Computed values

CdNa2S2 (P3m1, No. 156) by PBEsol → cell volume V 109.2 Å³, number of formula units Z 1
Ge2Si3Sn (P3m1, No. 156) by r2SCAN → cell volume V 278.8 Å³, number of formula units Z 2